Calculated properties

BLYP run on PbF2 [#225] finished: G (polycrystalline average) = 22.1 GPa, tensile modulus (isotropic) = 59.4 GPa, polycrystalline Poisson's ratio ν = 0.341, single-crystal elastic constant C11 = 98.4 GPa, single-crystal elastic constant C12 = 44.5 GPa, single-crystal elastic constant C13 = 44.5 GPa; vs expt.: shear modulus = 22.7 GPa (β), Young's modulus = 60.6 GPa (β), Poisson's ratio = 0.333 (fluorite, 300 K, Hill average of single-crystal elastic constants, ultrasonic pulse), C11 = 88.8 GPa (fluorite, single crystal), C12 = 47.2 GPa (fluorite, single crystal)
GFN1-xTB (tight binding) run on ZrSe3 [Cmcm], at 1 GPa finished: density of electronic states g(E) within roughly 0.2 eV on either side of the Fermi level = 0.504 states/eV per atom
HISS run on Sn2GeSe3 [#156], (11-20) slab, 8.2 Å film (remark: doubtful: it includes the strain energy of another functional's geometry) finished: surface energy = 0.12 J/m^2
PBEsol run on Zr2CoGa [#11] finished: ΔH_f = -0.49 eV per atom
vdW-DF run on ZrCdMg2 [#123] finished: mean atomic volume = 22.2 Å3/atom
LDA run on TiVNi [#107] finished: mean atomic volume = 12.6 Å3/atom
r²SCAN+rVV10 run on LaMg3Bi3 [#176] finished: electric field gradient V_zz at La = -9.05 ×10²¹ V/m², η of the EFG at La = 0.00, La quadrupolar coupling magnitude = 45.1 MHz, position of the highest-frequency peak in the lanthanum NQR spectrum = 9.66 MHz, electric field gradient V_zz at Mg = 1.03 ×10²¹ V/m², η of the EFG at Mg = 0.56
HSE06 run on MgZnTi2O6 [R3] finished: magnetic moment = 0.00 μB per atom